formula; space group; functional; remark; energy of formation [eV/atom]
W2Si; I4/mcm; r2SCAN; -; -0.14
ordered Cs₀.₅Rb₀.₅O; Imm2; MACE-MPA-0 (machine-learned potential); -; -1.12
Cu4 Si1; I4/m; r2SCAN; -; -0.05
Cd1 In1 N1 Sc2; P4/mmm; N12; -; -0.61
Zn2Si2SbAs3; C2; r2SCAN; -; -0.20
Ir1 Ti5; P4/mmm; LDA; doubtful: it includes the strain energy of another functional's geometry; -0.29
La6Sn2ON; Fm-3m; r²SCAN+rVV10; -; -1.47
B1 Cu1 Rh2 Y1; P4/mmm; r2SCAN; -; -0.61
ZrHfSe2Te2; P2/m; LDA; doubtful: it includes the strain energy of another functional's geometry; -1.07
Fe1 In3 Y8; P6₃mc; r2SCAN; -; -0.37
Cd3 Cl2 O6 Te2; C2/m; r²SCAN+rVV10; -; -1.27
Mn5 Ta1 V4; P4/mmm; r2SCAN; -; -0.18